Calculated properties

GGA-PBE run on Rb₆Pb₂EuTe₆ [#148] finished: volume of the conventional unit cell (hexagonal axes, Z = 3) = 2249 Å³
PET-OMat-S (machine-learned potential) run on Sn₂Si₅Ge [#6] finished: volume of the conventional unit cell = 194.3 Å³, number of formula units Z = 1
HSE run on KYMg₄S₆ [#166] finished: unit cell volume (hexagonal axes, 36 atoms) = 861.1 Å³, volume per atom = 23.92 Å³
r²SCAN run on LuZr₂N₃ [#12] finished: cell volume (24 atoms) = 296.6 Å³
r²SCAN run on BaPdCuSi [#160] finished: conventional cell volume (hexagonal axes) = 266.0 Å³, number of atoms in the cell = 12
HSE run on Cd₂PdCuP₂ [#187] finished: cell volume V (6 atoms) = 105.7 Å³, volume per atom = 17.62 Å³
r²SCAN run on LiCa₃C₄ [#71] finished: unit cell volume (16 atoms) = 253.0 Å³, volume per atom = 15.81 Å³
r²SCAN run on ferroelectric RbH₂PO₄ [#43] finished: cell volume V = 851.2 Å³, number of formula units Z = 8, volume per atom = 13.30 Å³
GGA-PBE run on Ho₃Pt₂Si₃ [#63] finished: volume of the unit cell (32 atoms) = 621.1 Å³
HSE run on Cu₂AlBSe₄ [#82] finished: unit cell volume = 310.6 Å³, number of formula units Z = 2
HSE run on TaMn4Ru [F-43m] finished: cell volume = 289.0 Å³, number of formula units Z = 4, volume per atom = 12.04 Å³
r²SCAN run on SrNiAl4 [Cmcm] finished: volume of the conventional unit cell = 446.9 Å³, number of formula units Z = 4